DFT results

| formula | space group | theory | result | experiment |
|---|---|---|---|---|
| aluminum phosphate (AlPO₄) | P2₁ | HSE06 hybrid DFT | calculated smallest valence-to-conduction band separation at the same k-point 7.44 eV; calculated E_g^SOC 7.44 eV | AlPO4 (phase not stated): optical gap = 8.1 eV |
| BaCaMgAsP | Cmc21 | GW (G0W0@r2SCAN) | calculated smallest valence-to-conduction band separation at the same k-point 1.90 eV; Z(VBM) 0.76; renormalisation factor Z at the conduction-band minimum 0.78; calculated E_g^SOC 1.69 eV; calculated spin-orbit-corrected direct band-gap energy 1.90 eV | - |
| Na₂OsO₅ | Cc | HSE06 hybrid DFT | calculated smallest valence-to-conduction band separation at the same k-point 2.95 eV; calculated E_g^SOC 2.83 eV; calculated spin-orbit-corrected direct band-gap energy 2.84 eV | - |
| α-chromium tetrafluoride | - | GW (G0W0@r2SCAN) | calculated smallest valence-to-conduction band separation at the same k-point 3.86 eV; calculated E_g^SOC 3.85 eV; Z(VBM) 0.72; renormalisation factor Z at the conduction-band minimum 0.71 | - |